Calculated properties

Within DFT-r2SCAN, tetragonal ScHfCu4 in P4/mmm is found to have a cell volume V (Z = 1) of 89.10 Å³ and a volume per atom of 14.85 Å³.